Simulation summary

| crystal | space group | theory | result |
|---|---|---|---|
| tetragonal ThCu$_{2}$Si$_{2}$ | P4/nmm, #129 | MACE-MPA-0 (machine-learned potential) | unit cell volume (Z = 2) 167.6 Å³; volume per atom 16.76 Å³ |
| Ta4Nb2Al7 | R-3m | r2SCAN | unit cell volume (hexagonal axes, 39 atoms) 630.2 Å³ |
| LiLaGaNbN4 | P31 | r2SCAN | unit cell volume (24 atoms) 331.2 Å³ |
| trigonal HgMgSeTe | P3m1, #156 | SevenNet-0 (machine-learned potential) | unit cell volume 258.1 Å³; number of formula units Z 2 |
| Sr2SnO4 | P42/ncm | PBEsol | unit cell volume 416.0 Å³; number of formula units Z 4 |
| monoclinic Nb$_{5}$V | C2/m, #12 | r²SCAN+SOC | unit cell volume 207.2 Å³; number of atoms in the cell 12 |
| tetragonal AgI | - | PET-MAD-S 1.6+D3(BJ) (machine-learned potential) | unit cell volume 125.8 Å³; number of formula units Z 2 |
| KIn5Cl6 | C2/m | r²SCAN+rVV10 | unit cell volume 710.9 Å³; number of formula units Z 2; volume per atom 29.62 Å³ |
| perovskite BaSnO$_{3}$ | - | PBEsol | unit cell volume (Z = 1) 70.11 Å³ |
| tetragonal AlW$_{4}$ | I4/m, #87 | PBEsol | unit cell volume (Z = 2) 154.6 Å³ |
| orthorhombic LaGdO$_{3}$ | Pnma, #62 | r2SCAN | unit cell volume 315.6 Å³; number of atoms in the cell 20 |
| Be4I5Br3 | P1 | r²SCAN+D3(BJ) | unit cell volume 384.4 Å³; number of formula units Z 1 |